Simulation summary

| Crystal | Space group | System | Method | Remark | Result |
|---|---|---|---|---|---|
| AgTaF6 | P-31c | holes | HSE06 with spin–orbit coupling | The holes are so heavy that they may hop rather than move in bands, which the calculation assumes | peak τ-scaled power factor σS²/τ at 300 K 8.2 ×10¹⁰ W/(m K² s) |
| FeB-type hafnium monosilicide | - | valence-band holes | HSE06 with spin–orbit coupling | - | peak τ-scaled power factor σS²/τ at 300 K 1.9 ×10¹⁰ W/(m K² s); peak τ-scaled power factor σS²/τ at 600 K 3.7 ×10¹⁰ W/(m K² s); peak τ-scaled power factor σS²/τ at 900 K 2.9 ×10¹⁰ W/(m K² s) |
| SnZnMgSe4 | I-4 | conduction-band electrons | r²SCAN with spin–orbit coupling | - | peak τ-scaled power factor σS²/τ at 300 K 4.8 ×10¹⁰ W/(m K² s); peak τ-scaled power factor σS²/τ at 600 K 14 ×10¹⁰ W/(m K² s); peak τ-scaled power factor σS²/τ at 900 K 24 ×10¹⁰ W/(m K² s) |
| ilmenite-type zinc tin trioxide | - | conduction-band electrons | HSE06 with spin–orbit coupling | - | peak τ-scaled power factor σS²/τ at 300 K 2.0 ×10¹⁰ W/(m K² s); peak τ-scaled power factor σS²/τ at 600 K 5.6 ×10¹⁰ W/(m K² s); peak τ-scaled power factor σS²/τ at 900 K 10 ×10¹⁰ W/(m K² s) |
| Al4CoPr | Pmma | conduction-band electrons | r²SCAN with spin–orbit coupling | The undoped crystal's own electrons and holes change the coefficient by 10 μV/K or more up to 10²¹ per cm³ at 300 K, up to 10²¹ at 600 K and up to 10²¹ at 900 K, and the second set's often at heavier doping and lower temperature too. Those values hang on the overlap, and on giving electrons and holes the same relaxation time. In the DFT code and without spin-orbit coupling, HSE06 gives these bands no gap | peak τ-scaled power factor σS²/τ at 300 K 2.9 ×10¹⁰ W/(m K² s); peak τ-scaled power factor σS²/τ at 600 K 5.3 ×10¹⁰ W/(m K² s); peak τ-scaled power factor σS²/τ at 900 K 4.9 ×10¹⁰ W/(m K² s) |
| Sn2CdBeAs4 | I-42m | valence-band holes | r²SCAN with spin–orbit coupling | The undoped crystal's own electrons and holes change the coefficient by 10 μV/K or more up to 10¹⁹ per cm³ at 600 K and up to 10²⁰ at 900 K, and the second set's often at heavier doping and lower temperature too. Those values, of which some even have their sign reversed, hang on the gap, and on giving electrons and holes the same relaxation time. r2SCAN usually makes a gap too narrow. HSE06 gives these bands a gap of 0.60 eV | peak τ-scaled power factor σS²/τ at 300 K 8.2 ×10¹⁰ W/(m K² s); peak τ-scaled power factor σS²/τ at 600 K 29 ×10¹⁰ W/(m K² s); peak τ-scaled power factor σS²/τ at 900 K 53 ×10¹⁰ W/(m K² s) |
| In2O5As | P-1 | conduction-band electrons | HSE06 with spin–orbit coupling | - | peak τ-scaled power factor σS²/τ at 300 K 6.1 ×10¹⁰ W/(m K² s); peak τ-scaled power factor σS²/τ at 600 K 15 ×10¹⁰ W/(m K² s); peak τ-scaled power factor σS²/τ at 900 K 25 ×10¹⁰ W/(m K² s) |
| MgZnS2 | P-4m2 | holes | HSE06 with spin–orbit coupling | - | peak τ-scaled power factor σS²/τ at 300 K 20 ×10¹⁰ W/(m K² s); peak τ-scaled power factor σS²/τ at 600 K 57 ×10¹⁰ W/(m K² s); peak τ-scaled power factor σS²/τ at 900 K 90 ×10¹⁰ W/(m K² s) |
| ScBiBa2O5 | Cmc21 | conduction-band electrons | r²SCAN with spin–orbit coupling | - | peak τ-scaled power factor σS²/τ at 300 K 12 ×10¹⁰ W/(m K² s); peak τ-scaled power factor σS²/τ at 600 K 25 ×10¹⁰ W/(m K² s); peak τ-scaled power factor σS²/τ at 900 K 34 ×10¹⁰ W/(m K² s) |
| TaAgS3 | Cmcm | conduction-band electrons | HSE06 with spin–orbit coupling | - | peak τ-scaled power factor σS²/τ at 300 K 3.0 ×10¹⁰ W/(m K² s); peak τ-scaled power factor σS²/τ at 600 K 10 ×10¹⁰ W/(m K² s); peak τ-scaled power factor σS²/τ at 900 K 19 ×10¹⁰ W/(m K² s) |
| Mg2CdO3 | Cc | holes | HSE06 with spin–orbit coupling | - | peak τ-scaled power factor σS²/τ at 300 K 12 ×10¹⁰ W/(m K² s); peak τ-scaled power factor σS²/τ at 600 K 18 ×10¹⁰ W/(m K² s); peak τ-scaled power factor σS²/τ at 900 K 21 ×10¹⁰ W/(m K² s) |
| BiLaOSe2 | P4/nmm | valence-band holes | r²SCAN with spin–orbit coupling | The undoped crystal's own electrons and holes change the coefficient by 10 μV/K or more up to 10¹⁹ per cm³ at 600 K and up to 10²⁰ at 900 K, and the second set's often at heavier doping and lower temperature too. Those values, of which some even have their sign reversed, hang on the gap, and on giving electrons and holes the same relaxation time. r2SCAN usually makes a gap too narrow. HSE06 gives these bands a gap of 0.44 eV | highest power factor normalised by the relaxation time at 600 K with a Seebeck coefficient of magnitude no less than 100 microvolts per K 31 ×10¹⁰ W/(m K² s) |